Simulation summary

witherite (BaCO3) (Pnma) by MS2 => unit cell volume 305.6 Å³, number of formula units Z 4
Nb2K4S11 (Pca2_1) by BEEF-vdW => unit cell volume (68 atoms) 1903 Å³
InNb3O9 (P21) by hybrid DFT (HSE06) => unit cell volume 318.8 Å³, number of formula units Z 2, volume per atom 12.26 Å³
Sn2Si5C (Cmm2) by DFT-LDA => unit cell volume (16 atoms) 313.0 Å³
CaLiAs (Pnma) by optB86b-vdW => unit cell volume 241.9 Å³, number of formula units Z 4
CdSnN2 (R3m) by DFT (PBE) => unit cell volume (hexagonal axes) 195.7 Å³, number of formula units Z 3
Ag2LaSrAs2 (P-3m1) by hybrid DFT (HSE06) => unit cell volume 147.1 Å³, number of formula units Z 1
Al2ZnSiAs4 (I-42m) by DFT (r2SCAN) => unit cell volume 354.9 Å³, number of formula units Z 2